Calculated properties

Q: What does r2SCAN with HSE06 band edges give for a Be vacancy defect (Vac_Be) in orthorhombic ZnBe2S3 in Fdd2 (site 8a at 0 0 0.5, in the growth that favours it most) (remark: further charges may be stable)?
A: The formation energy with Fermi level at valence band top (charge +2) is 1.49 eV, the formation energy with Fermi level at valence band top (charge 0) is 2.65 eV, the formation energy with Fermi level at valence band top (charge -1) is 3.37 eV and the formation energy with Fermi level at valence band top (charge -2) is 4.90 eV.

Q: What does r2SCAN with HSE06 band edges give for F on the O site (F_O) in rhombohedral AuOF in R-3 (in equilibrium with the phases into which the crystal would decompose)?
A: The formation energy with Fermi level at valence band top (charge +1) is -0.32 eV, the formation energy with Fermi level at valence band top (charge 0) is 1.54 eV and the formation energy with Fermi level at valence band top (charge -1) is 4.36 eV.

Task: estimate the r2SCAN with HSE06 band edges result for Ag replacing Cd (Ag_Cd) in rock-salt cadmium sulphide (in the growth that favours it most).
Answer: formation energy with Fermi level at valence band top (charge -1) 1.28 eV

Task: estimate the r2SCAN with HSE06 band edges result for Si replacing P (Si_P) in orthorhombic IrPTe in Pbca (in the growth that favours it most).
Answer: formation energy with Fermi level at valence band top (charge 0) 1.20 eV and formation energy with Fermi level at valence band top (charge -1) 1.21 eV

Task: estimate the r2SCAN with HSE06 band edges result for Sn on the Pt site (Sn_Pt) in monoclinic Ca2PtSnO6 in P2_1/c (in the growth that favours it most) (remark: Its formation energy is below zero at every Fermi level, so either the crystal takes up this defect in bulk, or a competing phase that would limit it isn't listed).
Answer: formation energy with Fermi level at valence band top (charge +1) -0.44 eV and formation energy with Fermi level at valence band top (charge 0) -0.33 eV

Q: What does r2SCAN with HSE06 band edges give for Al replacing Zn (Al_Zn) in cubic Mg3ZnS4 in P-43m (in the growth that favours it most)?
A: The formation energy with Fermi level at valence band top (charge +1) is -2.62 eV, the formation energy with Fermi level at valence band top (charge 0) is 1.40 eV and the formation energy with Fermi level at valence band top (charge -1) is 5.50 eV.

Q: What does r2SCAN+rVV10 with HSE06 band edges give for Sn vacancy in Sn2O3 in R-3 (site 6c at 0 0 0.11, in the growth that favours it most) (remark: further charges may be stable)?
A: The formation energy with Fermi level at valence band top (charge -2) is 5.44 eV.

Task: estimate the r2SCAN with HSE06 band edges result for a Si vacancy defect (Vac_Si) in tetragonal Ag2MgSiS4 in I-4 (in the growth that favours it most) (remark: further charges may be stable).
Answer: formation energy with Fermi level at valence band top (charge +2) 1.22 eV, formation energy with Fermi level at valence band top (charge +1) 2.02 eV, formation energy with Fermi level at valence band top (charge 0) 2.96 eV, formation energy with Fermi level at valence band top (charge -2) 5.30 eV, formation energy with Fermi level at valence band top (charge -3) 7.21 eV and formation energy with Fermi level at valence band top (charge -4) 9.75 eV

Q: What does r2SCAN with HSE06 band edges give for Al replacing Ge (Al_Ge) in tetragonal BeZnGe2As4 in I-4 (site 2b at 0 0 0.5, in the growth that favours it most)?
A: The formation energy with Fermi level at valence band top (charge 0) is 0.42 eV and the formation energy with Fermi level at valence band top (charge -1) is 0.44 eV.

Task: estimate the r2SCAN+rVV10 with HSE06 band edges result for Sb vacancy in BiSb3Te6 in P21/m (site 2e at 0.58 0.25 0.64, in the growth that favours it most) (remark: further charges may be stable).
Answer: formation energy with Fermi level at valence band top (charge +1) 0.84 eV, formation energy with Fermi level at valence band top (charge -1) 0.95 eV and formation energy with Fermi level at valence band top (charge -3) 1.02 eV

Q: What does r2SCAN+rVV10 with HSE06 band edges give for a H interstitial (H_i) in tetragonal Mg2CdZn2Te5 in I-4m2 (in the growth that favours it most)?
A: The formation energy with Fermi level at valence band top (charge +1) is 0.96 eV and the formation energy with Fermi level at valence band top (charge -1) is 3.05 eV.

Task: estimate the r2SCAN with HSE06 band edges result for a Te vacancy defect (Vac_Te) in tetragonal Zn5TeSe4 in I-4m2 (in the growth that favours it most).
Answer: formation energy with Fermi level at valence band top (charge +2) -0.16 eV, formation energy with Fermi level at valence band top (charge +1) 1.25 eV and formation energy with Fermi level at valence band top (charge 0) 1.81 eV

Q: What does r2SCAN+rVV10 with HSE06 band edges give for As on the Sb site (As_Sb) in orthorhombic SbAsSe3 in Pnma (in the growth that favours it most)?
A: The formation energy with Fermi level at valence band top (charge 0) is 0.06 eV and the formation energy with Fermi level at valence band top (charge -2) is 2.80 eV.

Task: estimate the r2SCAN+rVV10 with HSE06 band edges result for F replacing O (F_O) in triclinic C16H10Cl4O6Zn in P-1 (site 2i at 0.03 0.97 0.68, in equilibrium with the phases into which the crystal would decompose) (remark: further charges may be stable).
Answer: formation energy with Fermi level at valence band top (charge +1) 1.21 eV, formation energy with Fermi level at valence band top (charge 0) 2.90 eV and formation energy with Fermi level at valence band top (charge -1) 4.34 eV

Task: estimate the r2SCAN+rVV10 with HSE06 band edges result for C on As's site in CuPt-ordered In2AsP in R3m (in the growth that favours it most).
Answer: formation energy with Fermi level at valence band top (charge 0) 2.86 eV and formation energy with Fermi level at valence band top (charge -1) 2.88 eV

Task: estimate the r2SCAN with HSE06 band edges result for Si on the N site (Si_N) in monoclinic Ca4SiN4 in P2_1/c (site 4e at 0.4 0.53 0.6, in the growth that favours it most) (remark: further charges may be stable).
Answer: formation energy with Fermi level at valence band top (charge +3) 1.12 eV, formation energy with Fermi level at valence band top (charge +2) 1.16 eV, formation energy with Fermi level at valence band top (charge +1) 1.86 eV, formation energy with Fermi level at valence band top (charge 0) 3.25 eV and formation energy with Fermi level at valence band top (charge -1) 5.08 eV

Q: What does r2SCAN with HSE06 band edges give for O replacing S (O_S) in orthorhombic lanthanum disulfide in Pnma (site 8d at 0.13 0.57 0.24, in the growth that favours it most)?
A: The formation energy with Fermi level at valence band top (charge +2) is 1.94 eV, the formation energy with Fermi level at valence band top (charge +1) is 1.21 eV and the formation energy with Fermi level at valence band top (charge 0) is 1.31 eV.

Q: What does r2SCAN+rVV10 with HSE06 band edges give for Se on the S site (Se_S) in orthorhombic Mg2CdSeS2 in Cmc2_1 (in the growth that favours it most)?
A: The formation energy with Fermi level at valence band top (charge 0) is -0.10 eV.

Task: estimate the r2SCAN+rVV10 with HSE06 band edges result for Ni on Bi's site in Bi2Se3 in C2/m (site 4i at 0.02 0 0.29, in the growth that favours it most).
Answer: formation energy with Fermi level at valence band top (charge +1) 1.06 eV, formation energy with Fermi level at valence band top (charge 0) 1.15 eV, formation energy with Fermi level at valence band top (charge -1) 1.56 eV, formation energy with Fermi level at valence band top (charge -2) 2.63 eV and formation energy with Fermi level at valence band top (charge -3) 3.76 eV

Task: estimate the r2SCAN with HSE06 band edges result for Ni replacing Cd (Ni_Cd) in cubic Cd3BeS4 in P-43m (in the growth that favours it most).
Answer: formation energy with Fermi level at valence band top (charge +1) -0.04 eV, formation energy with Fermi level at valence band top (charge 0) 0.44 eV and formation energy with Fermi level at valence band top (charge -1) 2.76 eV

Q: What does r2SCAN+rVV10 with HSE06 band edges give for interstitial H in Na2AuSb in Cmcm (in the growth that favours it most) (remark: further charges may be stable)?
A: The formation energy with Fermi level at valence band top (charge +1) is 1.18 eV, the formation energy with Fermi level at valence band top (charge 0) is 1.79 eV and the formation energy with Fermi level at valence band top (charge -1) is 2.40 eV.

Q: What does r2SCAN+rVV10 with HSE06 band edges give for As on S's site in Pd3P2S8 in P-3m1 (site 6i at 0.18 0.82 0.19, in the growth that favours it most)?
A: The formation energy with Fermi level at valence band top (charge +1) is 0.91 eV and the formation energy with Fermi level at valence band top (charge -1) is 2.67 eV.

Q: What does r2SCAN with HSE06 band edges give for O on N's site in Ba2VN3 in Cmce (site 8f at 0 0.1 0.37, in the growth that favours it most) (remark: further charges may be stable)?
A: The formation energy with Fermi level at valence band top (charge +1) is -1.78 eV and the formation energy with Fermi level at valence band top (charge 0) is 0.54 eV.

Task: estimate the r2SCAN with HSE06 band edges result for a S vacancy defect (Vac_S) in monoclinic Y2OS2 in P2_1/c (site 4e at 0.42 0.22 0.47, in the growth that favours it most) (remark: further charges may be stable).
Answer: formation energy with Fermi level at valence band top (charge +2) -3.05 eV, formation energy with Fermi level at valence band top (charge +1) -0.89 eV and formation energy with Fermi level at valence band top (charge 0) 1.91 eV